Simulation summary

CN (Pnnm), hole transport by r2SCAN+SOC → thermopower at 600 K for a doping level of 1e+18 cm⁻³ 538 μV/K, thermopower at 600 K for a doping level of 1e+19 cm⁻³ 341 μV/K, thermopower at 600 K for a doping level of 1e+20 cm⁻³ 157 μV/K, thermopower at 600 K for a doping level of 1e+21 cm⁻³ 42 μV/K
potassium sodium indium arsenide (K<sub>2</sub>NaInAs<sub>2</sub>) (Ibam), hole transport by r2SCAN+SOC (remark: The undoped crystal's own electrons and holes change the coefficient by 10 μV/K or more up to 10¹⁸ per cm³ at 900 K, and the second set's often at heavier doping and lower temperature too. Those values hang on the gap, and on giving electrons and holes the same relaxation time. r2SCAN usually makes a gap too narrow. HSE06 gives these bands a gap of 1.37 eV) → thermopower at 600 K for a doping level of 1e+18 cm⁻³ 649 μV/K, thermopower at 600 K for a doping level of 1e+19 cm⁻³ 451 μV/K, thermopower at 600 K for a doping level of 1e+20 cm⁻³ 257 μV/K, thermopower at 600 K for a doping level of 1e+21 cm⁻³ 99 μV/K
calcium indium oxide (Ca<sub>2</sub>In<sub>2</sub>O<sub>5</sub>) (Ima2), hole transport by HSE06+SOC → thermopower at 600 K for a doping level of 1e+18 cm⁻³ 613 μV/K, thermopower at 600 K for a doping level of 1e+19 cm⁻³ 415 μV/K, thermopower at 600 K for a doping level of 1e+20 cm⁻³ 217 μV/K, thermopower at 600 K for a doping level of 1e+21 cm⁻³ 45 μV/K
4H-tin diselenide (P6<sub>3</sub>mc), hole transport by r2SCAN+SOC (remark: The undoped crystal's own electrons and holes change the coefficient by 10 μV/K or more up to 10¹⁸ per cm³ at 600 K and up to 10¹⁹ at 900 K, and the second set's often at heavier doping and lower temperature too. Those values, of which some even have their sign reversed, hang on the gap, and on giving electrons and holes the same relaxation time. r2SCAN usually makes a gap too narrow. HSE06 gives these bands a gap of 1.03 eV) → thermopower at 600 K for a doping level of 1e+18 cm⁻³ 500 μV/K, thermopower at 600 K for a doping level of 1e+19 cm⁻³ 529 μV/K, thermopower at 600 K for a doping level of 1e+20 cm⁻³ 336 μV/K, thermopower at 600 K for a doping level of 1e+21 cm⁻³ 161 μV/K